Calculations on Tl2InVF6 (P-1) with r2SCAN+U yield a density of states effective mass for electrons of 8.1 mₑ, an effective conduction band density of states (300 K) of 5.8e+20 per cm³, an energy separation to the next conduction band of the same spin of 0.55 eV, an absolute energy difference between the majority- and minority-spin conduction band edges of 0.59 eV, an effective hole mass of 14 mₑ and a valence band DOS mass of 12 mₑ. Calculations on benitoite-type CaKP3O9 with DFT-r2SCAN yield a density of states effective mass for electrons of 0.55 mₑ, an effective conduction band density of states (300 K) of 1e+19 per cm³, a splitting between the lowest and second-lowest conduction bands of 1.03 eV, an effective hole mass of 4.4 mₑ, a valence band DOS mass of 8.6 mₑ and an effective density of states in the valence band at 300 K of 6.3e+20 per cm³. With DFT-r2SCAN, we obtain for NaNpWO8S (C2, No. 5) a density of states effective mass for electrons of 4.8 mₑ, an effective conduction band density of states (300 K) of 2.6e+20 per cm³, an energy separation to the next conduction band of the same spin of 0.11 eV, a valence band DOS mass of 23 mₑ, an effective density of states in the valence band at 300 K of 2.7e+21 per cm³ and a valence-band separation Ev1 − Ev2 within the VBM spin channel of 0.04 eV. Calculations on BaPd4O8 (R-3m) with DFT-r2SCAN yield a density of states effective mass for electrons of 15 mₑ, an effective conduction band density of states (300 K) of 1.5e+21 per cm³, an energy separation to the next conduction band of the same spin of 0.00 eV, an effective hole mass of 5.1 mₑ, a valence band DOS mass of 6.6 mₑ and an effective density of states in the valence band at 300 K of 4.2e+20 per cm³. With DFT-r2SCAN, we obtain for AgFrF3 (I4/mcm, No. 140) a density of states effective mass for electrons of 4.0 mₑ, an effective conduction band density of states (300 K) of 2e+20 per cm³, an energy separation to the next conduction band of the same spin of 0.01 eV, an effective hole mass of 1.4 mₑ, a valence band DOS mass of 1.9 mₑ and an effective density of states in the valence band at 300 K of 6.7e+19 per cm³. With DFT-r2SCAN, we obtain for calcium molybdate (CaMoO4) (I4_1/amd, No. 141) a density of states effective mass for electrons of 1.2 mₑ, an effective conduction band density of states (300 K) of 3.4e+19 per cm³, a splitting between the lowest and second-lowest conduction bands of 0.58 eV, an effective hole mass of 6.0 mₑ, a valence band DOS mass of 9.8 mₑ and an effective density of states in the valence band at 300 K of 7.7e+20 per cm³. With r2SCAN+rVV10, we obtain for PtCs2Br3Cl (Amm2, No. 38) a density of states effective mass for electrons of 1.5 mₑ, an effective conduction band density of states (300 K) of 4.8e+19 per cm³, a splitting between the lowest and second-lowest conduction bands of 2.87 eV, an effective hole mass of 11 mₑ, a valence band DOS mass of 8.9 mₑ and an effective density of states in the valence band at 300 K of 6.7e+20 per cm³. Calculations on AgBS2 (R3c, No. 161) with DFT-r2SCAN yield a density of states effective mass for electrons of 4.4 mₑ, an effective conduction band density of states (300 K) of 2.3e+20 per cm³, a splitting between the lowest and second-lowest conduction bands of 0.00 eV, an effective hole mass of 2.7 mₑ, a valence band DOS mass of 4.1 mₑ and an effective density of states in the valence band at 300 K of 2.1e+20 per cm³.